We ran DFT (r2SCAN) on Zr₂NiP₂ (space group P6₃/mmc) and found that its unit cell volume is 160.5 Å³, its number of atoms in the cell is 10 and its volume per atom is 16.05 Å³.